## hexagonal LaAuSn (space group P6₃mc, no. 186), at the lattice parameters of LaAuGe
r²SCAN+D3(BJ)-ATM results
remark: doubtful
density of electronic states g(E) within roughly 0.2 eV on either side of the Fermi level: 0.250 states/eV per atom

## GaP, doped with 10^15.5 cm⁻³ Zn, grown at 600 °C with anion share 0.7
VASP (PBEsol) results
log₁₀ of the hole density in cm⁻³: 15.50
log10 of the solubility limit in cm⁻³: 19.57
chemical potential excess over saturation: -1.17 eV

## cubic zinc monosulfide, +3% biaxial strain in (001), no Poisson relaxation
Stillinger-Weber (force field) results
lowest zone-center optical phonon frequency (negative if imaginary): 446.4 cm^-1

## monoclinic Lu₂ZnGeO₆ (space group P2₁/c, no. 14)
r2SCAN results
V/N: 10.8 A^3/atom

## Na4TlF5 (space group R-3m)
r²SCAN+rVV10 results
formation energy with respect to competing phases: 36 meV atom⁻¹

## VS (space group P63/mmc)
r²SCAN+rVV10 results
spin polarisation of the current along its most favourable direction: 0.0 %
maximum altermagnetic spin splitting: 0.00 eV
avg. altermagnetic splitting ΔE_avg: 0.000 eV
stabilization energy of the best altermagnetic state over the best non-altermagnetic state: -176.7 meV per magnetic atom

## tetragonal MgSnZn₂O₄ (space group P4̄2m, no. 111), uniaxial [001] strain of -1.6%
PBE+D3 results
average electron effective mass: 0.40 mₑ

## orthorhombic HfOsSi (space group Ima2, no. 46)
r2SCAN results
formation enthalpy: -0.91 eV/atom

## orthorhombic ordered Ba₀.₅Sr₀.₅O₂ (space group Pmmn, no. 59), 2:2 superlattice
SevenNet-0 (machine-learned potential) results
V/N: 15.9 A^3/atom

## orthorhombic In₃TeI (space group Cmcm, no. 63)
r²SCAN+rVV10 results
calculated band gap: 0.00 eV

## tetragonal ordered Hf₀.₅Ti₀.₅O₂ (space group P4/mmm, no. 123), at the lattice parameters of HfZrO₄
LDA results
lowest zone-center optical phonon frequency (negative if imaginary): -329.1 cm^-1

## orthorhombic Na₂Li₃AuS₃ (space group Cccm, no. 66)
r2SCAN results
net magnetic moment μ: 0.00 Bohr magnetons per atom

## rhombohedral Rh₃TlInSe₂ (space group R3̄m, no. 166)
r2SCAN results
net magnetic moment μ: 0.00 Bohr magnetons per atom

## tetragonal ordered In₀.₂₅Al₀.₇₅P (space group P4̄m2, no. 115), at the lattice parameters of InGa₃P₄
PBEsol results
average electron effective mass: 0.32 mₑ

## hexagonal AlCu (space group P6̄m2, no. 187)
r2SCAN results
electrical resistivity at 300 K: 7.1 μΩ-cm
expt.: AlCu (C2/m): resistivity = 11.4 μΩ cm

## trigonal InAl₂N₃ (space group P3m1, no. 156), +1.5% (0001) biaxial strain
PBEsol results
shear sound speed (polycrystalline): 4.215 km/s
Debye temperature from elastic constants: 604.9 K